DFT results

Hf5Co4Cu in P4/mmm by r2SCAN → E_form -0.35 eV atom⁻¹
BaBrNaPo in No. 129 by r2SCAN → E_form -1.73 eV atom⁻¹
C₂IrN₇Sr₆ in No. 18 by r2SCAN → E_form -0.86 eV atom⁻¹
titanium tin silicide TiSnSi in No. 6 by r2SCAN → E_form -0.45 eV atom⁻¹